DFT results

compound	space group	theory	total magnetic moment without the Ho 4f contribution [μB per formula unit]	magnetization μ_0M (Ho-4f moments not included) [T]
Na₄Ce₃HoS₈	R3̄m	DFT (r2SCAN)	3	0.090